We ran r²SCAN+D3(BJ) on ZrPt2S3Se3 (space group P3m1) and found that its volume of the conventional unit cell is 188.9 Å³ and its number of formula units Z is 1.
When RaBeO2 (space group Fd-3m) is calculated with DFT-r2SCAN, the volume of the unit cell (32 atoms) is 429.1 Å³.
When MnFePtCo9 intermetallic (space group No. 156) is calculated with PET-OMat-S (machine-learned potential), the volume of the conventional unit cell is 138.6 Å³ and the number of atoms in the cell is 12.
When the cobalt nickel silicide CoNi4Si10 (space group No. 166) is calculated with GFN1-xTB (tight binding), the cell volume (hexagonal axes, Z = 3) is 658.7 Å³.
We ran r²SCAN+D3 on C15 CaAl2 (space group Fd-3m) and found that its unit-cell volume is 499.0 Å³ and its number of atoms in the cell is 24.
When FeCo2Pt intermetallic (space group No. 225) is calculated with DFT-r2SCAN, the unit cell volume is 202.2 Å³ and the number of atoms in the cell is 16.
We ran DFT (LDA) on the magnesium telluride MgTe (space group No. 166) and found that its cell volume V (hexagonal axes) is 371.4 Å³, its number of atoms in the cell is 12 and its volume per atom is 30.95 Å³.
When Hf2TiSe4Te2 (space group C2/m) is calculated with rVV10, the unit-cell volume (18 atoms) is 482.8 Å³ and the volume per atom is 26.82 Å³.
We ran DFT-r2SCAN on TiAgIn intermetallic (space group No. 216) and found that its conventional cell volume (Z = 4) is 249.7 Å³.
We ran r²SCAN+rVV10 on Sr4Ni (space group Cmce) and found that its unit cell volume is 878.0 Å³ and its number of formula units Z is 4.
We ran DFT-PBEsol on the nickel vanadium silicide NiV2Si2 (space group No. 127) and found that its cell volume V is 123.4 Å³, its number of atoms in the cell is 10 and its volume per atom is 12.34 Å³.
We ran r²SCAN+rVV10 on the strontium zirconium nitride SrZrN2 (space group No. 194) and found that its volume of the conventional unit cell is 114.9 Å³ and its number of formula units Z is 2.
When Ga5Al5C6As2 (space group P3m1) is calculated with MACE-MPA-0 (machine-learned potential), the volume of the conventional unit cell is 253.4 Å³, the number of atoms in the cell is 18 and the volume per atom is 14.08 Å³.
We ran DFT-PBEsol on the hafnium chromium nitride HfCrN2 (space group No. 174) (remark: not the ground state; doubtful) and found that its unit-cell volume (12 atoms) is 124.4 Å³.
We ran r²SCAN+rVV10 on the lithium tin iodide Li2SnI6 (space group No. 162) and found that its unit cell volume (9 atoms) is 311.2 Å³.
When the barium niobium oxide BaNb7O9 (space group No. 123) is calculated with DFT-PBE, the cell volume is 222.7 Å³, the number of formula units Z is 1 and the volume per atom is 13.10 Å³.